At the r2SCAN level, MgCrIn4Se8 [R3m] shows a conventional cell volume (hexagonal axes, Z = 3) of 1079 Å³. At the r2SCAN level, FeCoAl3 [Cmmm] shows a unit cell volume of 482.8 Å³ and a number of formula units Z of 8. According to PBEsol, Ti4CdC2As [P-6m2] has a cell volume of 110.3 Å³ and a number of formula units Z of 1. At the r2SCAN+rVV10 level, Sn2SeI2 [R-3m] shows a unit cell volume (hexagonal axes, Z = 3) of 519.6 Å³ and a volume per atom of 34.64 Å³. At the PBEsol level, HgCdS2 [Cm] shows a cell volume (16 atoms) of 400.4 Å³. According to PBE, MgCdSn2O6 [R3] has a conventional cell volume (hexagonal axes) of 374.7 Å³, a number of atoms in the cell of 30 and a volume per atom of 12.49 Å³. At the PET-OMat-S+D3(BJ) (machine-learned potential) level, Mo2Se3Te [C2/m] shows a volume of the unit cell of 502.5 Å³ and a number of formula units Z of 4. At the PBE level, NiPt5GeSi5 [Pm] shows a conventional cell volume of 175.5 Å³, a number of atoms in the cell of 12 and a volume per atom of 14.63 Å³. According to r2SCAN, FeIrSe4 [P21/c] has a unit-cell volume (Z = 2) of 221.2 Å³. According to r2SCAN+U, Ag4Mn3O8 [P4132] has a volume of the conventional unit cell (Z = 4) of 736.8 Å³. According to r2SCAN+U, Li8Mn3Ge4O15 [Cm] has a unit-cell volume of 670.8 Å³ and a number of atoms in the cell of 60. At the HSE06+D3(BJ) level, As2SeSCl2 [Pm] shows a volume of the unit cell (Z = 1) of 138.5 Å³ and a volume per atom of 23.08 Å³.